* orthorhombic CaNiSn (space group Pnma, #62): DFT-r2SCAN dNN(Ni–Sn) 2.62 Å, dNN(Ca–Ni) 3.03 Å
* hexagonal Mg3Rh (space group P63cm, #185): DFT-r2SCAN elastic modulus c11 114 GPa, elastic modulus c12 58.9 GPa, elastic modulus c13 42.2 GPa, elastic modulus c33 124 GPa, elastic modulus c44 25.4 GPa
* trigonal Th2NAsO (space group P3m1, #156): DFT-r2SCAN length of lattice vector a 4.058 Å, c 6.993 Å, crystal density 9.475 g/cm^3, mean nearest-neighbor separation 2.509 Å
* tetragonal YMg2Pd2 (space group I4/mmm, #139): DFT-r2SCAN partial DOS of Y 4d states at EF per eV and Y atom 0.79, partial DOS of Pd 4d states at EF per eV and Pd atom 0.12
* tetragonal tungsten silicide (space group I4/mmm, #139), Si 2p core electrons, reference: silicon, in space group 227: DFT-r2SCAN electron binding energy with the Fermi level taken as zero 99.84 eV, core-electron binding energy shift (ΔCEBE) 1.05 eV, core-level shift excluding final-state screening 1.01 eV, core-hole screening contribution to the binding energy shift 0.03 eV
* rhombohedral CoIr3Sb4Te4 (space group R3, #146), biaxial ε∥ = -2.4%, (0001) plane: HSE03 computed minimum direct band gap 1.173 eV
* trigonal Ge4Sn2SeTe5 (space group P3m1, #156): MACE-MPA-0 (machine-learned potential) frequency of the lowest Γ-point optical mode (negative values denote imaginary frequencies) 24.48 1/cm
* orthorhombic MgHg3Se2Te2 (space group Pmm2, #25), Al at the Hg position (next to 2 Se and 2 Te), on 1 of 12 sublattice sites: BEEF-vdW (remark: doubtful: it includes the strain energy of another functional's geometry) substitutional energy -0.99 eV